Calculated properties

crystal & space group & method & plasma frequency ωp [eV] & √⟨v_F²⟩ [×10⁵ m/s] & interconnect figure of merit ρλ [×10⁻¹⁶ Ω m²] & minimum plasma frequency [eV] & Drude plasma energy (maximum over directions) [eV] & best-axis ρλ [×10⁻¹⁶ Ω m²] \\
\hline
Y₂Mg₃Cu & P6₃/mmc & r2SCAN meta-GGA & 3.16 & 3.16 & 16.4 & 2.79 & 3.32 & 14.8 \\